First-principles data

Compound; Symmetry; Functional; Result
ordoñezite (zinc antimonate); -; DFT (r2SCAN); "volume of the conventional unit cell 203.8 Å³; number of formula units Z 2"
HfLu3Te4; Pm-3m, No. 221; r²SCAN+rVV10; "unit cell volume 210.3 Å³; number of formula units Z 1"
Fe4Nb2Zr2As3P; Pm, No. 6; DFT-PBEsol; "unit cell volume 166.3 Å³; number of formula units Z 1"
ordered Sr0.75Ca0.25Te; Pm-3m, No. 221; DFT-PBEsol; volume of the unit cell (8 atoms) 279.3 Å³
CdAg2Au; P-3m1, No. 164; PET-MAD-S 1.6 (machine-learned potential); "volume of the conventional unit cell (Z = 1) 72.61 Å³; volume per atom 18.15 Å³"
Sn5SbTe4; I4/m; r²SCAN+rVV10; volume of the conventional unit cell (20 atoms) 616.6 Å³
Cu3NaTe2; R-3m, No. 166; PET-OMat-S (machine-learned potential); "conventional cell volume (hexagonal axes) 379.9 Å³; number of atoms in the cell 18"
defect chalcopyrite In2HgTe4; -; r²SCAN+D4; "unit cell volume 497.8 Å³; number of atoms in the cell 14; volume per atom 35.56 Å³"
IrY2Te; R-3m, No. 166; r²SCAN+rVV10; cell volume V (hexagonal axes, Z = 3) 314.3 Å³
Pt2Si3; P63/mmc, No. 194; PET-OMat-S (machine-learned potential); "unit cell volume 163.0 Å³; number of formula units Z 2"
CdHgMgY; F-43m, No. 216; DFT (r2SCAN); unit-cell volume (Z = 4) 364.3 Å³
La2NAs; P3m1, No. 156; DFT-PBE; "unit cell volume 118.3 Å³; number of atoms in the cell 4"
Ba2GaO3Cl; P4/nmm; r²SCAN+rVV10; unit-cell volume (14 atoms) 244.2 Å³
SnMg2F6; C2/c, No. 15; hybrid DFT (HSE06); volume of the unit cell (36 atoms) 448.9 Å³
InW3; Fm-3m; PW91; "cell volume V (Z = 4) 273.6 Å³; volume per atom 17.10 Å³"
Ga3Ru4Li2; I4/mmm, No. 139; r²SCAN+rVV10; cell volume (18 atoms) 246.8 Å³